First-principles data

Compound  Symmetry  Functional  Result
In2CrSnBr6  P-1  r2SCAN+U+rVV10  DOS effective mass m_d* of the conduction band 4.6 m_0; effective density of states in the conduction band at room temperature 2.5e+20 per cm³; splitting between the lowest CB and the next like-spin CB 0.89 eV; exchange splitting between the conduction band minima of the two spin channels 0.13 eV; m_h 8.7 m_0; effective hole mass for density of states calculations 4.5 m_0
K2RuO3(OH)2  P212121  r2SCAN meta-GGA  DOS effective mass m_d* of the conduction band 26 m_0; effective density of states in the conduction band at room temperature 3.3e+21 per cm³; splitting between the lowest CB and the next like-spin CB 0.00 eV; effective hole mass for density of states calculations 18 m_0; effective density of states in the valence band at room temperature 1.9e+21 per cm³; separation of the two highest valence bands in the VBM spin channel 0.00 eV
Ca4Mg3H14  P-62m  r2SCAN meta-GGA  DOS effective mass m_d* of the conduction band 3.0 m_0; effective density of states in the conduction band at room temperature 1.3e+20 per cm³; E_CB2 − E_CB1 0.00 eV; m_h 1.3 m_0; effective hole mass for density of states calculations 1.6 m_0; effective density of states in the valence band at room temperature 5.1e+19 per cm³
C6O3N6  P63/m  r2SCAN+rVV10  DOS effective mass m_d* of the conduction band 5.0 m_0; effective density of states in the conduction band at room temperature 2.8e+20 per cm³; E_CB2 − E_CB1 0.27 eV; m_h 31 m_0; effective hole mass for density of states calculations 30 m_0; effective density of states in the valence band at room temperature 4.1e+21 per cm³
PbMnPuO5  C2/c  r2SCAN+U  DOS effective mass m_d* of the conduction band 4.5 m_0; effective density of states in the conduction band at room temperature 2.4e+20 per cm³; splitting between the lowest CB and the next like-spin CB 0.02 eV; exchange splitting between the conduction band minima of the two spin channels 0.87 eV; m_h 3.8 m_0; effective hole mass for density of states calculations 4.0 m_0
HgInSeI  P3m1  r2SCAN+rVV10  DOS effective mass m_d* of the conduction band 0.14 m_0; effective density of states in the conduction band at room temperature 1.3e+18 per cm³; E_CB2 − E_CB1 2.52 eV; m_h 0.44 m_0; effective hole mass for density of states calculations 1.3 m_0; effective density of states in the valence band at room temperature 3.8e+19 per cm³
TlMoF4  C2/c  r2SCAN+U  DOS effective mass m_d* of the conduction band 0.61 m_0; effective density of states in the conduction band at room temperature 1.2e+19 per cm³; splitting between the lowest CB and the next like-spin CB 0.21 eV; m_h 3.9 m_0; effective hole mass for density of states calculations 5.9 m_0; effective density of states in the valence band at room temperature 3.6e+20 per cm³
RaHoAgS3  C2/m  r2SCAN+rVV10  DOS effective mass m_d* of the conduction band 0.50 m_0; effective density of states in the conduction band at room temperature 9e+18 per cm³; E_CB2 − E_CB1 0.55 eV; m_h 0.77 m_0; effective hole mass for density of states calculations 1.2 m_0; effective density of states in the valence band at room temperature 3.5e+19 per cm³